RPBE gives TbNb4S8 (0001) (P6_3/mmc) (remark: on (0001), nearest to Tb) a dissociative adsorption barrier of gas-phase CO2 (RPBE) of 0.78 eV, a RPBE activation energy for CO2* dissociation of 1.79 eV, a DFT-RPBE transition state energy for dissociative chemisorption of CO2 of 0.78 eV and an E_ads(dissociated CO2, adjacent fragments, RPBE) of 0.63 eV.